Computed values

crystal & symmetry & theory & remark & net magnetization [μ_B/atom] \\
\hline
Ni5Rh2Ir & I4/mmm & DFT-r2SCAN & - & 0.80 \\
CaPd$_{2}$Cd & I4/mmm, #139 & DFT-r2SCAN & - & 0.00 \\
SrGd$_{2}$O$_{4}$ & Pnma, #62 & DFT-r2SCAN & - & 0.00 \\
BaMg$_{10}$Ag$_{2}$ & Fmmm, #69 & DFT-r2SCAN & - & 0.00 \\
LiAlVF6 & P-31c & r2SCAN+U & - & 0.00 \\
Np$_{4}$SO$_{3}$ & Pm$\bar{3}$m, #221 & DFT-HSE06 & - & 2.14 \\
LaFe$_{2}$BiO$_{6}$ & R$\bar{3}$, #148 & DFT-r2SCAN & not the ground state & 1.00 \\
GaMo$_{4}$Te$_{4}$Se$_{4}$ & F$\bar{4}$3m, #216 & DFT-r2SCAN & - & 0.08 \\
Sc$_{2}$Mn$_{5}$B$_{4}$ & Fmmm, #69 & DFT-r2SCAN & - & 0.81 \\
Li$_{2}$CePuCl$_{8}$ & P2/m, #10 & r2SCAN+U & - & 0.50 \\
NbGe$_{2}$ & Fddd, #70 & DFT-r2SCAN & - & 0.00 \\
ZnBe$_{2}$Se$_{3}$ & C2, #5 & r2SCAN+rVV10 & - & 0.00 \\
MgFe2Se4 & P222 & r2SCAN+rVV10 & - & 0.00 \\
CoMoF$_{7}$ & Cmmm, #65 & r2SCAN+U+rVV10 & - & 0.00 \\
Ni$_{3}$TiSn$_{2}$(PO$_{4}$)$_{6}$ & R3, #146 & r2SCAN+U & - & 0.06 \\
Fe4Pt4Ni & I4/mmm & HSE12s & - & 1.83 \\
La$_{2}$Th$_{3}$ & R$\bar{3}$m, #166 & r2SCAN+rVV10 & - & 0.00 \\
Cr$_{5}$O$_{12}$ & Pbcn, #60 & r2SCAN+U & - & 0.00 \\
BaPd$_{2}$O$_{4}$ & I4$_{1}$/a, #88 & DFT-r2SCAN & - & 0.28 \\
Y2NiIr4Ge3 & P-4m2 & DFT-r2SCAN & - & 0.04 \\
Ag$_{5}$MnSe$_{5}$ & C2/m, #12 & DFT-r2SCAN & - & 0.00 \\
Zr$_{2}$Co$_{3}$Zn & R$\bar{3}$m, #166 & DFT-r2SCAN & - & 0.63 \\
Mn$_{2}$SnSe$_{4}$ & Cmmm, #65 & HISS & - & 0.00 \\
Ni2MnTe3 & P21/m & r2SCAN+rVV10 & - & 0.42 \\
NiMo2S4 & P-3m1 & r2SCAN+rVV10 & - & 0.00 \\
A15 Nb$_{3}$Ga & - & DFT-r2SCAN & - & 0.00 \\
Ta$_{4}$AsSe & Pmma, #51 & r2SCAN+rVV10 & - & 0.00 \\
AgCr3O8 & C2/m & DFT-r2SCAN & - & 0.00 \\
CrAu$_{5}$ & C2/m, #12 & DFT-r2SCAN & - & 0.00 \\
Sc$_{2}$V$_{4}$Si$_{5}$ & Ibam, #72 & DFT-r2SCAN & - & 0.00 \\
Li$_{2}$MgSnSe$_{4}$ & I$\bar{4}$, #82 & DFT-r2SCAN & - & 0.00 \\
YCu$_{3}$Se$_{3}$ & Pnma, #62 & HSE06+D3 & - & 0.00 \\